First-principles data

DFT (r2SCAN) gives Na2 P1 Pd1 [Cmcm] a net spin moment of 0.10 Bohr magnetons per atom.

vdW-DF2 gives CuAl2O4 [Fd-3m] a lattice parameter along the a axis of 8.276 Å. When it is measured, a = 8.09 Å (H1_1 (spinel type), diffraction).

DFT (r2SCAN) predicts that barium calcium tungstate [C2/m] has a highest polar LO phonon frequency of 720 cm-1.

DFT (r2SCAN) predicts that Ag1 Au3 Mg4 Sr2 [P-4m2] has a mean net atomic charge of Sr from Bader analysis of 1.40 e, a mean net atomic charge of Mg from Bader analysis of 1.43 e, a mean net atomic charge of Ag from Bader analysis of -1.31 e and a mean net atomic charge of Au from Bader analysis of -2.41 e.

r²SCAN+rVV10 predicts that C20H14Br2 [P21/c] has an EFG tensor eigenvalue V_zz for Br of 73.2 ×10²¹ V/m², an asymmetry parameter of the electric field gradient at Br of 0.09, a size of the Br NMR quadrupolar coupling C_Q of 546 MHz and a max. NQR freq. (Br) of 274 MHz.

DFT (r2SCAN) predicts that Ba1 Ca1 Pt1 [P4/nmm] has a stiffness matrix element C11 of 54.3 GPa, a stiffness matrix element C12 of 21.8 GPa, a stiffness matrix element C13 of 32.2 GPa, a stiffness matrix element C33 of 44.7 GPa, a stiffness matrix element C44 of 9.6 GPa and a stiffness matrix element C66 of 20.1 GPa.

r²SCAN+rVV10 gives hexagonal Ti3Al(0001)/orthorhombic BaTiO3(100) (remark: this method failed a lab check: work of separation) a work of interfacial separation of 2.71 J m⁻².

r²SCAN+rVV10 gives Bi1 Pd3 Sb4 Sr2 [P-4m2] a size of the Bi NMR quadrupolar coupling C_Q of 182 MHz and a max. NQR freq. (Bi) of 30.3 MHz.

DFT (r2SCAN) predicts that Al8 Cr4 Th1 [I4/mmm] has a number of 6d electrons per thorium atom in filled states of 3.1, a centre of gravity of the occupied Th 6d states with respect to the Fermi energy of -2.82 eV, a number of 5f electrons per thorium atom in filled states of 0.5, a centre of gravity of the occupied Th 5f states with respect to the Fermi energy of -1.79 eV, a number of 3d electrons per chromium atom in filled states of 5.1 and a centre of gravity of the occupied Cr 3d states with respect to the Fermi energy of -2.53 eV.

DFT (r2SCAN) predicts that Tm(SeO3)Cl [Pnma] (at 300 K) has a 3rd-order/2nd-order force ratio in percent for thermal displacements with classical statistics of 16, a percentage contribution of four-phonon processes to the scattering of heat-carrying phonons of 19 and a percent of lattice heat conduction due to interband phonon tunneling of 10.

r²SCAN+rVV10 gives YF3(010) covered by NiAl(110) (remark: this method failed a lab check: a work of adhesion's change between two substrates) a work of separation (WoS) of 0.36 J m⁻², a work of adhesion (limited to the metal's work of cohesion) of 0.36 J m⁻² and an equilibrium contact angle of 145 deg.

optB88-vdW predicts that chalcopyrite copper gallium telluride (+1.5% uniaxial strain along [001]) has a V/N of 29.1 Å^3/atom.

r²SCAN with hybrid band edges predicts that the a-ZrO1.22N0.52/4H-SiC heterojunction (remark: a learned potential made the glass) has a valence band offset ΔE_v (positive if lower in ZrO1.22N0.52) of 1.195 eV.

DFT (r2SCAN) gives Tl3B3Se10 [P-1] an energy above the ground-state hull of 2 meV atom⁻¹, a cohesive energy of 3.42 eV per atom, a mass per unit volume of 5.68 g/cm3 and a ΔH_f (incl. SOC) of -0.260 eV per atom.

DFT (r2SCAN) gives As1 Cu3 O6 [Cmc21] an EFG tensor eigenvalue V_zz for As of -3.01 ×10²¹ V/m², an asymmetry parameter of the electric field gradient at As of 0.87, a size of the As NMR quadrupolar coupling C_Q of 22.6 MHz and a max. NQR freq. (As) of 12.7 MHz.

DFT (r2SCAN) predicts that the (310) surface of Hf6Zr3N [Cmc21] has a surface energy γ of 1.98 J m⁻².

BEEF-vdW gives L12 trinickel silicide (+6.75% shear strain between [110] and [001]) a lowest zone-center optical phonon frequency (negative if imaginary) of 171.6 cm-1.

DFT (PBEsol) predicts that Rh2 Y1 [Fd-3m] has a lattice parameter along the a axis of 7.442 Å. As measured, it has a = 7.459 Å (C15 Cu2Mg type).

DFT (r2SCAN) predicts that I1 O6 Rb1 Sr2 [R-3] has an EFG tensor eigenvalue V_zz for Rb of 4.59 ×10²¹ V/m², an asymmetry parameter of the electric field gradient at Rb of 0.00, a size of the Rb NMR quadrupolar coupling C_Q of 14.8 MHz, a max. NQR freq. (Rb) of 7.41 MHz, an EFG tensor eigenvalue V_zz for Sr of 5.85 ×10²¹ V/m² and an asymmetry parameter of the electric field gradient at Sr of 0.00.

DFT (r2SCAN) gives Ca1 Mg2 O7 Ti2 [Cmc21] (at 300 K) an intragranular κ_lat along the a axis (grain size 100 nm) of 2.8 W/mK, an intragrain lattice thermal conductivity along b for a grain size of 100 nm of 3.7 W/mK and a lattice thermal conductivity κ_L of an individual 100 nm crystallite along the c axis of 3.3 W/mK.

DFT (r2SCAN) gives boron incorporated on the carbon sublattice (B_C) (site 4 of 4) in C8 Nb1 Ta7 [P2/m] (1 in 16) a substitution energy of 0.05 eV.

DFT (r2SCAN) predicts that B6 Ni3 Tm2 [Cmmm] has a total magnetic moment μ_tot excluding 4f electrons of 0.50 μB per formula unit, a non-4f contribution to the magnetisation of 0.052 T and a percent spin polarization at the Fermi level excluding 4f moments of 13.

DFT (PBEsol) predicts that In2Al3As5 [Imm2] (remark: doubtful) has an average ε_∞ of 11.26, an orientation-averaged phonon thermal conductivity at 300 K of 15.64 W/mK, an isotopically pure lattice thermal conductivity κ_pure at 300 K, averaged over x, y and z of 15.66 W/mK and a static refractive index n(0) averaged over directions of 3.355.

DFT (PBEsol) gives MgYAlSn2 [P3m1] a lowest zone-center optical phonon frequency (negative if imaginary) of 78.56 cm-1.